Zr$_2$MnLi$_2$Br$_{12}$ [P$\bar{3}$1m, trigonal] was studied in PBEsol, Reuss's bound at 300 K, where its bulk modulus in the Reuss approximation at 300 K calculated with the PBEsol functional equals 11.6 GPa.
Rb3Lu3Te2S4 [P-3m1] was studied in PBEsol, Reuss's bound at 300 K, where its bulk modulus in the Reuss approximation at 300 K calculated with the PBEsol functional equals 39 GPa.
Within PBEsol, Reuss's bound at 300 K, Os$_3$Ge$_7$ [Im$\bar{3}$m, cubic] is found to have a bulk modulus in the Reuss approximation at 300 K calculated with the PBEsol functional of 159.1 GPa.
ScNiC2 [P4/nmm] was studied in PBEsol, Reuss's bound at 300 K, where its bulk modulus in the Reuss approximation at 300 K calculated with the PBEsol functional equals 190 GPa.